Within r²SCAN, Fe2Rh9Zn (P4/mmm) is found to have an E_hull of 61 meV atom⁻¹, a cohesive energy E_c of 5.10 eV per atom, an electronic DOS g(E_F) of 0.88 per eV per atom, an unrenormalized Sommerfeld coefficient γ_0 of 25.0 mJ/(mol K²) and a density ρ of 11.28 g/cm3. Within r²SCAN, Ti2V2Al (C2/m) is found to have an E_hull of 67 meV atom⁻¹, a cohesive energy E_c of 4.63 eV per atom, an electronic DOS g(E_F) of 0.55 per eV per atom, an unrenormalized Sommerfeld coefficient γ_0 of 6.45 mJ/(mol K²) and a density ρ of 4.76 g/cm3. Within r²SCAN, Sr2Ni2Cu15 (R-3m) is found to have an E_hull of 46 meV atom⁻¹, a cohesive energy E_c of 3.76 eV per atom, an electronic DOS g(E_F) of 0.39 per eV per atom, an unrenormalized Sommerfeld coefficient γ_0 of 17.5 mJ/(mol K²) and a density ρ of 7.84 g/cm3. Ti6Sn2S (P-62m) was studied in r²SCAN, where its E_hull equals 3 meV atom⁻¹, its cohesive energy E_c equals 4.83 eV per atom, its electronic DOS g(E_F) equals 0.76 per eV per atom, its unrenormalized Sommerfeld coefficient γ_0 equals 16.02 mJ/(mol K²), its density ρ equals 5.98 g/cm3 and its energy of formation including the spin-orbit interaction equals -0.656 eV per atom. Within GGA-PBEsol, In2Al2AsBi3 (P-4m2) is found to have a lowest optical-branch frequency at the BZ center (negative for an imaginary mode) of 19.45 cm⁻¹, a direction-averaged CLTE at 300 K of 3.296 ×10⁻⁶ K⁻¹, a mean Gruneisen parameter ⟨γ⟩ (300 K) of 0.353, an isobaric heat capacity C_p at T = 300 K of 190.16 J/(mol K) and an entropy (298.15 K) of 343.04 J/(mol K). amorphous Al₀.₈Ca₀.₂OxNy (N/(N+O) = 0.41) was studied in r2SCAN+rVV10 (remark: a learned potential made the glass), where its phonon contribution to the entropy at 300 K equals 1.72 k_B per atom and its zero point energy E_ZP equals 86.3 meV atom⁻¹. AgPbSb (F-43m) was studied in PET-OMAD-S (machine-learned potential), where its lowest optical-branch frequency at the BZ center (negative for an imaginary mode) equals 67.03 cm⁻¹, its direction-averaged CLTE at 300 K equals 10.77 ×10⁻⁶ K⁻¹, its mean Gruneisen parameter ⟨γ⟩ (300 K) equals 1.178, its isobaric heat capacity C_p at T = 300 K equals 74.73 J/(mol K) and its entropy (298.15 K) equals 163.17 J/(mol K). scheelite-type rubidium periodate (RbIO4) was studied in r²SCAN, where its 50 K vibrational entropy equals 28.8 J/(mol K), its 100 K vibrational entropy equals 70.8 J/(mol K), its 200 K vibrational entropy equals 132.6 J/(mol K), its 298 K vibrational entropy equals 177.0 J/(mol K), its 600 K vibrational entropy equals 267.6 J/(mol K) and its 1000 K vibrational entropy equals 340.2 J/(mol K). Within PBEsol+DMFT, ScFeGe (I4/mmm) is found to have an electronic specific-heat coefficient γ of 4.977 mJ/(mol K²). Within PBEsol+DMFT, L12 TiIr3 (Pm-3m) is found to have an electronic specific-heat coefficient γ of 7.052 mJ/(mol K²). Within r2SCAN+rVV10, MgSnTe2 (R-3m) is found to have an E_hull of 54 meV atom⁻¹, a cohesive energy E_c of 3.18 eV per atom, an electronic DOS g(E_F) of 0.02 per eV per atom, an unrenormalized Sommerfeld coefficient γ_0 of 0.24 mJ/(mol K²), a density ρ of 5.67 g/cm3 and an energy of formation including the spin-orbit interaction of -0.591 eV per atom. NH4MnAs3S6 (R3) was studied in r²SCAN, where its 50 K vibrational entropy equals 50 J/(mol K), its 100 K vibrational entropy equals 138 J/(mol K), its 200 K vibrational entropy equals 285 J/(mol K), its 298 K vibrational entropy equals 388 J/(mol K), its 600 K vibrational entropy equals 592 J/(mol K) and its 1000 K vibrational entropy equals 756 J/(mol K).